First-principles data

hybrid DFT (HSE06) run on CdBe4S3Te2 in Imm2, no. 44 finished: longest distance from Cd to its first shell of neighbours = 2.759 Å